Compound	Space group	Theory	Unscreened Drude ħω_p [eV]	Minimum principal-axis bare plasma energy ħω_p,min [eV]	Lowest-energy plasmon [eV]	Total solar absorptance of an opaque surface [%]	Luminous transmittance T_lum for a 10 nm thin film [%]	Spectral width of the hyperbolic regime [eV]
Ba2Pt2Sn	Immm	DFT-r2SCAN	3.77	1.61	10.38	48	32	0.00